DFT results

Within r²SCAN+U+rVV10, C10H14MnO12 (C2/c) is found to have a field gradient Vzz (Mn) of -1.66 ×10²¹ V/m², a field gradient's asymmetry (Mn) of 0.12, a quadrupole coupling size (Mn) of 13.2 MHz and a highest NQR line (Mn) of 3.96 MHz.
Within r²SCAN+rVV10, the potassium beryllium tin sulfide K2BeSnS4 (I-4) is found to have a field gradient Vzz (Be) of 0.29 ×10²¹ V/m², a field gradient's asymmetry (Be) of 0.00, a quadrupole coupling size (Be) of 0.368 MHz, a highest NQR line (Be) of 0.184 MHz, a field gradient Vzz (Sn) of 6.51 ×10²¹ V/m² and a field gradient's asymmetry (Sn) of 0.00.
Within r²SCAN+rVV10, C4H6AgN3O5 (Pnma) is found to have a field gradient Vzz (Ag) of -5.28 ×10²¹ V/m² and a field gradient's asymmetry (Ag) of 0.84.
Within r²SCAN+rVV10, the barium silver tin arsenide BaAg2SnAs (I4mm) is found to have a field gradient Vzz (Ba) of 1.28 ×10²¹ V/m², a field gradient's asymmetry (Ba) of 0.00, a quadrupole coupling size (Ba) of 7.28 MHz, a highest NQR line (Ba) of 3.64 MHz, a field gradient Vzz (Ag) of -1.82 ×10²¹ V/m² and a field gradient's asymmetry (Ag) of 0.53.